{"formula": "Cr2NiPt6", "sg": "Fmmm, No. 69", "xc": "r2SCAN", "C44 [GPa]": 118, "C55 [GPa]": 151, "C66 [GPa]": 106}
{"formula": "Sc3Zr2In4", "sg": "C2/m, No. 12", "xc": "r2SCAN", "C11 [GPa]": 127, "C12 [GPa]": 71.2, "C13 [GPa]": 48.2, "C22 [GPa]": 131, "C23 [GPa]": 45.7, "C33 [GPa]": 139}
{"formula": "shirokshinite (K0.5Na0.5MgSi2O5F)", "xc": "r2SCAN", "C46 [GPa]": -0.8}
{"formula": "YAg2BiSe4", "sg": "P2/m, No. 10", "xc": "r2SCAN", "C46 [GPa]": -4.1}